DFT results

r2SCAN + SOC predicts that holes in NZP-type calcium titanium phosphate (remark: The holes are so heavy that they may hop rather than move in bands, which the calculation assumes) has a S (300 K, doping 1e+18 cm⁻³) of 796 μV K⁻¹, a S (300 K, doping 1e+19 cm⁻³) of 598 μV K⁻¹, a S (300 K, doping 1e+20 cm⁻³) of 399 μV K⁻¹ and a S (300 K, doping 1e+21 cm⁻³) of 196 μV K⁻¹.